Simulation summary

formula; space group; theory; remark; result
K2SeS; P63mc; MACE-MPA-0 (machine-learned potential); -; "unit cell volume 271.4 Å³; number of formula units Z 2"
Zn2MgTe3; Cc; HSE06; -; "unit cell volume (24 atoms) 732.3 Å³; volume per atom 30.51 Å³"
Te3MoO12; P4/mmm; PET-OMat-S (machine-learned potential); -; "unit cell volume 222.6 Å³; number of atoms in the cell 16"
chalcopyrite CuAlSe2; I-42d; PBE0; -; "unit cell volume 350.4 Å³; number of formula units Z 4"
Hf2NaN3; I4/mmm; HSE06; -; "unit cell volume 178.9 Å³; number of atoms in the cell 12"
Al2Cu2MgBa; P-3m1; LDA; -; "unit cell volume 122.4 Å³; number of formula units Z 1"
Cs3AlGe2O7; C2/c; r2SCAN; -; unit cell volume (52 atoms) 1026 Å³
Al4AgMgBa2; C2/m; PBEsol; -; "unit cell volume (Z = 2) 438.0 Å³; volume per atom 27.38 Å³"
PdSi; P4/nmm; TM; -; "unit cell volume 55.53 Å³; number of formula units Z 2"
GeSi2; C2/m; PBE; -; "unit cell volume 516.3 Å³; number of formula units Z 8; volume per atom 21.51 Å³"
In2GaAsPSb; P1; r2SCAN; -; "unit cell volume 165.0 Å³; number of atoms in the cell 6"
rock-salt SrTe; Fm-3m; LDA; -; "unit cell volume (8 atoms) 279.8 Å³; volume per atom 34.97 Å³"
MgNaAs; P4/nmm; SevenNet-0+D3(BJ) (machine-learned potential); -; unit cell volume (6 atoms) 131.2 Å³
Fe3S4; Fd-3m; PBEsol; doubtful; "unit cell volume 790.2 Å³; number of formula units Z 8"
Al2Co3Rh3; Pm; PBEsol; -; unit cell volume (8 atoms) 98.96 Å³
W2SiGe; P2/m; PET-OMAD-S (machine-learned potential); -; "unit cell volume 59.50 Å³; number of atoms in the cell 4"